When LaAsS (Pnma) is calculated with DFT (PBE), the mass density is 5.66 g/cm^3, the ΔE vs. competing phases is -90 meV/atom, the atomization energy per atom is 5.09 eV/atom and the DOS at the Fermi level is 0.00 per eV per atom.

When Cr3Si-type Nb3Os is calculated with DFT (PBEsol), the electron-phonon mass enhancement parameter λ is 0.549 and the electron MFP at 300 K is 4.741 nm.

We ran r2SCAN meta-GGA on NbPO5 (P-1) (without spin polarization) and found that its mass density is 3.34 g/cm^3 and its atomization energy per atom is 6.08 eV/atom.

We ran DFT (PBE) on L12 ScAl3 (under 4 GPa pressure) and found that its theoretical bandgap is 0.00 eV.

When Ni2O2(OH) (C2/m) is calculated with r2SCAN+U, the theoretical bandgap is 0.89 eV.

When PtHf2N2Br4 (C2/m) is calculated with r2SCAN+D4, the mass density is 7.04 g/cm^3 and the ΔE vs. competing phases is 84 meV/atom.

We ran DFT (PBE) on Ca3Ga3SnGe2H3 (R3) and found that its electron effective mass is 0.20 m₀.

When α-Na2UO4 is calculated with r2SCAN meta-GGA, the static relative permittivity is 10.3.

We ran DFT (PBE) on L12 ScGa3 (remark: doubtful) and found that its average vF is 6.373 10⁵ m/s.

We ran r2SCAN meta-GGA on LiAgF4 (C2/m) and found that its ΔE vs. competing phases is 10 meV/atom.

When ThNi4Zn (F-43m) is calculated with r2SCAN meta-GGA, the mass density is 10.44 g/cm^3, the ΔE vs. competing phases is 44 meV/atom, the atomization energy per atom is 4.71 eV/atom and the DOS at the Fermi level is 0.39 per eV per atom.

We ran HSE06 hybrid DFT on RhNbO4 (Cmmm) and found that its theoretical bandgap is 1.72 eV.

When NiAl (P-6m2) is calculated with r2SCAN meta-GGA, the DOS within ~0.2 eV of EF is 0.355 states/eV per atom and the average vF is 6.541 10⁵ m/s.

We ran r2SCAN meta-GGA on CH3O2N (P-1) (element: O) and found that its average screening contribution to the O 1s shift is 3.29 eV.

When Hf2ZrC2N (P-3m1) (on the lattice of Hf2TaC2N) is calculated with DFT (PBEsol), the product of resistivity and electron mean free path along the c direction is 22.17 10⁻¹⁶ Ω m².

When CsLiAuSCl (Pnma) is calculated with r2SCAN meta-GGA, the V/N is 32.2 Å³/atom.